1. Pb4Sb2S (space group I4/mmm): PET-MAD-S 1.6 (machine-learned potential) ΔH_f 0.1 eV atom⁻¹
2. Ba2Ta2TeO10 (space group Pbca), temp. 600 K: r2SCAN phononic part of the thermal conductivity 1.4 W m⁻¹ K⁻¹, κ_lat without phonon-isotope scattering 1.4 W m⁻¹ K⁻¹, κ_lat (grain size 100 nm) 1.3 W m⁻¹ K⁻¹, phononic thermal diffusivity 0.56 mm²/s, constant-volume volumetric heat capacity ρc_v 2.53 MJ/(m³ K), heat-capacity-weighted anharmonic linewidth-to-frequency ratio in percent 3.9
3. Ac3Be2CrO8 (space group P-3m1): r²SCAN+U ΔH_f -3.3 eV atom⁻¹
4. Cs2EuCl5 (space group Pnma): r²SCAN+rVV10 magnetic moment at the Eu site 6.12 Bohr magnetons
5. NbW6 (space group R-3m): r2SCAN basal-plane ρ_e-ph at room temperature 4.791 μΩ cm, phonon resistivity ρ_ph parallel to c at room temperature 4.647 μΩ cm, electron-phonon interaction constant lambda 0.199, mean free path of electrons at room temperature 23.20 nm
6. GeS4 (space group P21): r²SCAN+rVV10 atomic volume 25 Å³ per atom
7. V2FeSi (space group Ama2): r2SCAN shear modulus μ 120 GPa, Young's modulus 293 GPa
8. Rb6O(AsO4)Cl (space group F-43m): HSE06 computed electronic band gap 2.9 eV
9. ZnCdSn2Sb4 (space group I-4): PET-MAD-S 1.6 (machine-learned potential) polycrystalline transverse sound velocity 1.912 km s⁻¹, elastic Debye temperature θ_D 197.7 K
10. Cr2Pd8As (space group Immm): r2SCAN magnitude of C_Q(As) 82.4 MHz, highest nuclear quadrupole resonance frequency of arsenic 42.8 MHz
11. Ag3Po2Cl2 (space group C2/m): r²SCAN+rVV10 N_4d(E_F) of Ag in states/(eV·Ag atom) 0.17, N_6p(E_F) of Po in states/(eV·Po atom) 1.03, N_3p(E_F) of Cl in states/(eV·Cl atom) 0.16
12. YNi4As2 (space group P42/mnm): r2SCAN S11 + S12 at 0 K 4.52 1/TPa, S13 at 0 K -2.12 1/TPa, S33 at 0 K 5.88 1/TPa
13. CrPSe3S (space group C2/m), temp. 600 K: r²SCAN+rVV10 median mean free path Λ of thermal energy carriers 28 nm, median phonon group velocity (heat-carrying modes) 2.0 km s⁻¹, median τ_ph (heat carriers) 12 ps
14. Zr2Pd3Al (space group P63/mmc): r2SCAN unscreened free-carrier plasma energy ħω_p 3.29 eV, unscreened plasma energy (minimum over polarisation directions) 2.79 eV, energy of the lowest plasmon mode 14.66 eV, Q_LSP (−ε′/ε″) at 633 nm 0.19, solar energy absorption of an opaque layer 37 %, fraction of daylight transmitted by a 10-nm-thick film 22 %
15. CsNa2SbCl6 (space group R3): r²SCAN+rVV10 energy above the convex hull 55 meV atom⁻¹, cohesive energy 3.12 eV atom⁻¹, crystallographic density D_x 2.97 g/cm³, ΔH_f (incl. SOC) -1.748 eV atom⁻¹
16. PbIn2Te4 (space group P4/nbm): r²SCAN+rVV10 magnetization M 0.0 μB/atom
17. Rb2HfBr4Cl2 (space group C2/m): HSE06 computed minimum direct band gap 4.35 eV, computed E_g (with SOC) 4.28 eV, computed direct gap E_g,dir with spin-orbit coupling included 4.28 eV
18. monolayer WSSe (Se side down) supported on NbSe2: r²SCAN+rVV10 unrelaxed work of separation W_sep 0.311 J/m², height of the monolayer above the substrate surface 3.436 Å, work function Φ of the contact 5.750 eV, sheet-induced vacuum level shift 0.200 eV
19. Cu2CrGaO4 (space group P-3m1), UUD spin structure: PBEsol largest on-site spin moment 2.749 Bohr magnetons, E − E(FM start) -30.28 meV per Cr atom
20. Rb4CuAgAs2 (space group C2/m): r²SCAN+rVV10 stiffness matrix element C44 6.6 GPa, stiffness matrix element C55 20.9 GPa, stiffness matrix element C66 3.3 GPa, stiffness matrix element C15 0.5 GPa, stiffness matrix element C25 -0.2 GPa, stiffness matrix element C35 -1.7 GPa
21. VNi4Ga (space group C2/m): r2SCAN atomic volume 11 Å³ per atom
22. Cu3As2 (space group R32): r²SCAN+rVV10 atomic volume 16 Å³ per atom
23. CaAuZn2Ga (space group Imm2): r2SCAN stiffness matrix element C11 87.9 GPa, stiffness matrix element C12 54.2 GPa, stiffness matrix element C13 69.9 GPa, stiffness matrix element C22 90.0 GPa, stiffness matrix element C23 66.5 GPa, stiffness matrix element C33 105 GPa
24. NaAuF2 (space group R-3m): r2SCAN magnetization M 0.0 μB/atom